First-principles data

K4ZnSb2 in R-3m by r2SCAN+rVV10 → calculated band gap Eg 1.30 eV
thorium tantalum nitride (ThTaN3) in R3c by r2SCAN → calculated band gap Eg 2.21 eV
AlBP2 in P3m1, +3% uniaxial strain along [1-100], other dimensions held by HSE06 → calculated band gap Eg 1.05 eV
HoOI in P4/nmm by HSE06 (remark: 4f levels left out) → calculated band gap Eg 4.41 eV
silver oxide (Ag2O3) in Fdd2, no spin by HSE06 → calculated band gap Eg 1.95 eV
rock-salt NaF in Fm-3m, at 1.5 GPa by B3LYP → calculated band gap Eg 8.86 eV [lab value: NaF (NaCl structure, Fm-3m) at ambient pressure: band gap = 11.6 eV]
Ga2CS in P6_3/mmc by PBEsol → calculated band gap Eg 0.00 eV
Ga(OH)F2 in Cc by r2SCAN+rVV10 → calculated band gap Eg 4.64 eV